DFT results

Task: estimate the CCSD(T) embedded in RPA+ result for interstitial Au (Au_{i}) diffusion in zinc-blende BN (singly positive) (remark: HSE06's own value at that k-point differs by 0.58 eV from that with the cell's usual sampling, so the defect's levels disperse or its state differs; this method missed its lab check).
Answer: migration barrier (in all three dimensions) 3.39 eV